{"compound": "monoclinic barium strontium molybdenum oxide BaSrMo₂O₈", "space_group": "No. 6", "method": "HSE06", "conventional cell volume [Å³]": 201.0, "number of formula units Z": 1, "volume per atom [Å³]": 16.75}
{"compound": "ZnAl", "space_group": "R-3m", "method": "PBE", "unit cell volume (hexagonal axes, 6 atoms) [Å³]": 95.41}
{"compound": "tetragonal calcium palladium arsenide CaPd₂As₂", "space_group": "No. 139", "method": "vdW-DF", "conventional cell volume (Z = 2) [Å³]": 208.9, "volume per atom [Å³]": 20.89}
{"compound": "Ni2Pd3Cu2Au", "space_group": "P4mm", "method": "r²SCAN", "unit cell volume (8 atoms) [Å³]": 106.8}
{"compound": "BaSrPt2Ge6", "space_group": "Amm2", "method": "SOGGA", "volume of the conventional unit cell [Å³]": 407.8, "number of atoms in the cell": 20}
{"compound": "rhombohedral titanium molybdenum nitride TiMo₂N₂", "space_group": "No. 166", "method": "vdW-DF-cx", "unit cell volume (hexagonal axes, 15 atoms) [Å³]": 164.2}
{"compound": "Zr3Ti3Ge2As", "space_group": "P-62m", "method": "vdW-DF3-opt2", "volume of the unit cell [Å³]": 158.9, "number of formula units Z": 1}
{"compound": "Y4RuZn", "space_group": "F-43m", "method": "r²SCAN", "volume of the unit cell (96 atoms) [Å³]": 2421}
{"compound": "monoclinic gallium aluminum oxide Ga₃AlO₆", "space_group": "No. 8", "method": "PBEsol", "unit cell volume (20 atoms) [Å³]": 206.0}
{"compound": "monoclinic Ge₂AsTe₆", "space_group": "No. 15", "method": "r2SCAN+rVV10", "conventional cell volume [Å³]": 1023, "number of atoms in the cell": 36}
{"compound": "anatase TiO₂", "space_group": "No. 141", "method": "LDA+U", "conventional cell volume [Å³]": 137.6, "number of atoms in the cell": 12}
{"compound": "tetragonal tantalum niobium cobalt silicide TaNbCo₂Si₄", "space_group": "No. 115", "method": "PBEsol", "unit cell volume (8 atoms) [Å³]": 104.6, "volume per atom [Å³]": 13.07}
{"compound": "trigonal ReTiS₂Se₂", "space_group": "No. 156", "method": "PBE+D3(BJ)", "unit cell volume [Å³]": 227.2, "number of formula units Z": 2}
{"compound": "rhombohedral tin telluride Sn₂Te₃", "space_group": "No. 166", "method": "optB86b-vdW", "volume of the conventional unit cell (hexagonal axes) [Å³]": 473.1, "number of atoms in the cell": 15}
{"compound": "orthorhombic Ca-Ni-In compound CaNiIn₂", "space_group": "No. 63", "method": "r²SCAN", "volume of the conventional unit cell [Å³]": 341.0, "number of atoms in the cell": 16}
{"compound": "orthorhombic strontium nickel oxide Sr₂NiO₃", "space_group": "No. 71", "method": "r²SCAN", "unit cell volume [Å³]": 168.9, "number of formula units Z": 2}